First-principles data

1. ThIrSi (I4$_1$md): DFT-r2SCAN formation energy -1.09 eV per atom